| Compound | Space group | System | Functional | Sommerfeld parameter γ [mJ/(mol K²)] |
|---|---|---|---|---|
| dysprosium iron silicide DyFe4Si2 | P4_2/mnm, no. 136 | (100)-oriented surface, 7.0 Å slab | PBEsol+DMFT | 125.65 |
| intermetallic Rh3Zn2Al(010) surface | Cmmm, no. 65 | 6.3 Å slab | PBEsol+DMFT | 9.012 |
| Ti5Ge | P-62m | - | PBEsol+DMFT | 21.078 |
| intermetallic Mo3Co2Ni | P-6m2, no. 187 | in the Mo3Ru2Ni lattice | PBEsol+DMFT | 30.270 |